{"compound": "SnSiC2", "space_group": "P-4m2", "method": "PBEsol", "bulk modulus [GPa]": 175}
{"compound": "LuCd₂", "space_group": "P6/mmm", "method": "r2SCAN", "bulk modulus [GPa]": 66}
{"compound": "rock-salt rubidium iodide", "method": "LDA", "bulk modulus [GPa]": 15, "experiment": "bulk modulus 10.49 GPa (298 K, isothermal)"}
{"compound": "ReAlGe", "space_group": "P4/nmm", "method": "r2SCAN", "bulk modulus [GPa]": 206}
{"compound": "TiNb3C4", "space_group": "Pm-3m", "method": "PBEsol", "bulk modulus [GPa]": 310}
{"compound": "zinc-blende CdS", "space_group": "F-43m", "system": "at 2 GPa", "method": "PET-OMAD-S (machine-learned potential)", "bulk modulus [GPa]": 69, "experiment": "CdS (greenockite, P63mc) at ambient pressure: bulk modulus 62.7 GPa (single crystal, 298 K, adiabatic)"}
{"compound": "MnFeRuSb", "space_group": "F-43m", "method": "r2SCAN", "bulk modulus [GPa]": 162}
{"compound": "nickel sulfarsenide", "space_group": "P2₁3", "system": "no spin", "method": "r2SCAN", "bulk modulus [GPa]": 118}
{"compound": "ZrTi₄N₅", "space_group": "R3̄m", "method": "r2SCAN", "bulk modulus [GPa]": 285}
{"compound": "TaNbC₂", "space_group": "P3̄m1", "method": "PBEsol", "bulk modulus [GPa]": 302}
{"compound": "Pd₃Pb", "space_group": "Pm3̄m", "method": "PET-OMAD-S (machine-learned potential)", "bulk modulus [GPa]": 143}
{"compound": "MoFeP₂", "space_group": "P6₃/mmc", "system": "no spin", "method": "r2SCAN", "bulk modulus [GPa]": 221}